Computed values

| Crystal | Space group | Case | Functional | Remark | Result | experimental value |
|---|---|---|---|---|---|---|
| KLiRu2O8 | C2/m | - | r2SCAN | - | resistivity–mean free path product along the worst axis 158 ×10⁻¹⁶ Ω m²; transport spin polarization Pt 100 % | - |
| BaAg(SeO3)2 | #15 | - | r2SCAN | - | hole effective mass along the b axis 2.4 m_e; effective mass of holes at 19° to the c-axis 2.5 m_e; hole effective mass at 19° from the normal to the bc plane 4.7 m_e | - |
| Cs3LaPu2S6 | #12 | - | r2SCAN+rVV10 | - | width of the fully spin-polarized energy window below the VBM 1.69 eV; opposite-spin conduction band edge above the CBM 0.52 eV | - |
| zincblende indium antimonide | - | - | HSE06 | - | formation enthalpy -0.23 eV per atom | formation enthalpy = -30.5 kJ/mol, or -0.158 eV/atom (298.15 K) |
| Sr7CoRh8Te8O48 | #1 | - | r2SCAN | - | bulk modulus 77 GPa | - |
| Zr2PdSb3 | #115 | (100) face, terminated by half a plane of ZrSb2 over ZrPdSb | r2SCAN | - | work function φ 4.43 eV | - |
| BaSr2Pd9 | #166 | - | r2SCAN | metallic, and in good metals electrons carry most of the heat | Pugh's ductility index (B/G) 2.95; vl 4.05 km/s; S-wave velocity VS 1.96 km/s; Debye velocity 2.20 km/s; θD 242 K; minimum lattice contribution to the thermal conductivity 0.61 W m⁻¹ K⁻¹ | - |
| Th2Ni2Te | #12 | - | r2SCAN | - | ε′(633 nm) 8.9; imaginary part of the dielectric constant at a wavelength of 633 nm 13 | - |
| Li3AlSiO5 | Pna21 | at 300 K | r2SCAN | - | median free path of the heat carriers 75 nm; median heat-carrier speed 4.5 km/s; median lifetime of the phonons responsible for heat conduction 16 ps | - |
| Pd8CuAu3 | #1 | - | r2SCAN | - | number of 4d electrons per palladium atom in filled states 9.3; centroid of the occupied Pd 4d PDOS (EF = 0) -2.27 eV; number of 3d electrons per copper atom in filled states 9.8; centroid of the occupied Cu 3d PDOS (EF = 0) -1.83 eV; number of 5d electrons per gold atom in filled states 9.7; centroid of the occupied Au 5d PDOS (EF = 0) -4.05 eV | - |
| tetragonal NbIr(101) contact to trigonal AlAsO4(01-12) | - | - | r2SCAN+rVV10 with HSE06 band edges | this method failed a lab check: a barrier's change between two metals on one substrate | n-type Schottky barrier height 1.25 eV; p-type Schottky barrier height 4.98 eV | - |
| CoPdGe2 | #26 | 1/1 SL | r2SCAN | - | mean bond length at the Co site for 10-fold coordination 2.582 angstrom | - |
| SrCaNiWO6 | #7 | - | r2SCAN+U and HSE06 | - | static dielectric constant ε0 18.8 | - |
| CaI2 | - | sheet | HSE06 | - | lattice parameter a 4.536 angstrom; thickness d from the bottommost to the topmost atom 3.502 angstrom | - |
| rhombohedral lanthanum aluminate | #167 | N-vacancy pair (N_{O}–V_{La}) | HSE06 | the host may rearrange around N_O–v_La(0) | pair binding energy for neutral pair from neutral constituents (energy released on pairing) 4.13 eV | - |
| Cs2KPuO5 | Immm | - | r2SCAN+U | - | avg. Bader vol. (Cs) 34.1 Å³; avg. Bader vol. (K) 21.9 Å³; avg. Bader vol. (Pu) 12.9 Å³; avg. Bader vol. (O) 16.4 Å³ | - |
| cubic CaTe(100) on top of trigonal Nd2O3(0001) | - | - | r2SCAN+rVV10 | - | W_sep 0.902 J/m2; shortest interfacial contact distance 2.23 angstrom; interface dipole 0.246 eV | - |
| SrTaF7 | #11 | H interstitial (H_{i}), in the growth regime where the defect forms most readily | r2SCAN with HSE06 band edges | - | E_form at the VBM (q = +1) -3.57 eV; E_form at the VBM (q = 0) 3.32 eV; E_form at the VBM (q = -1) 8.22 eV | - |
| YbCoO3 | Pnma | - | r2SCAN+U | - | number of 2p electrons per oxygen atom in filled states 5.0; barycentre of the filled part of the O 2p band referenced to the valence band edge Ev -2.87 eV | - |
| rhombohedral NaHF2(01-12)/tetragonal SnO2(100) stack | - | - | r2SCAN+rVV10 with HSE06 band edges | - | ΔEv (film relative to the substrate) -3.83 eV; ΔEc (film relative to the substrate) 2.73 eV | - |
| LiLa4CoO8 | #65 | - | r2SCAN+U shifted to the HSE06 gap | - | direct optical absorption onset E_onset at 1 μm⁻¹ 3.57 eV; calculated absorption edge offset above Eg 0.16 eV; direct optical absorption onset E_onset at 10 μm⁻¹ 4.15 eV; direct absorption coefficient at 589 nm 0.00 per μm; ideal solar cell efficiency for a 0.5 μm thick absorber with direct absorption only 0.9 % | - |
| Co2Ni3Rh | C2/m | - | r2SCAN | - | plasma frequency 5.39 eV; Fermi velocity vF (rms) 3.64 ×10⁵ m/s; λ × ρ0 8.36 ×10⁻¹⁶ Ω m²; minimum plasma frequency 4.85 eV; largest principal value of ωp 6.29 eV; product of bulk resistivity and mean free path (ρ0λ) along the optimal axis 5.44 ×10⁻¹⁶ Ω m² | - |
| Hf3ZrSn2C2 | #156 | - | r2SCAN | - | unscreened intraband plasma energy 5.00 eV; minimum principal-axis bare plasma energy ħω_p,min 3.37 eV; lowest plasmon energy ħω_pl 17.34 eV; solar-weighted absorptance of an optically thick sample 46 %; visible transmittance T_vis at a film thickness of 10 nm 28 %; spectral width of the indefinite-permittivity range 0.00 eV | - |
| V4Fe5Al | P4/mmm | - | r2SCAN | doubtful | atomic volume 12.0 Å^3/atom | - |
| Cd2UO5 | #15 | - | r2SCAN | - | first-neighbor distance r(U–O) 1.97 angstrom; first-neighbor distance r(Cd–O) 2.16 angstrom | - |
| FeAs2O4 | P42/mbc | - | r2SCAN+U | - | VB1–VB2 splitting in the spin channel of the VBM 0.00 eV | - |
| manganese distannide | #140 | 120° magnetic spiral | PBEsol | - | DOS within ~0.4 eV of EF 0.918 states/eV per atom; largest local spin magnetic moment μ_spin 2.000 μB; relative total energy (ferromagnetic start = 0) 168.4 meV per Mn atom | MnSn2 (tetragonal, I4/mcm): ordered moment = 2.33 μB (for Mn, 4.2 K) |
| Rb2K6Au2O | #162 | - | r2SCAN | - | D(EF) 0.46 per eV per atom | - |
| NbSeI3 | #15 | - | HSE06 | - | calculated direct band gap 1.52 eV; calculated Eg^SOC 1.48 eV; calculated Eg^dir (with SOC) 1.50 eV | - |
| MgHgZn2TeSe3 | #1 | - | PBEsol | - | bulk modulus 53 GPa | - |
| BaRh2Ge2 | I4/mmm | - | PET-MAD-S 1.6 (machine-learned potential) | - | atomic volume 21.7 Å^3/atom | - |
| K4PuF10 | #87 | - | r2SCAN | - | calculated Eg^SOC 0.00 eV | - |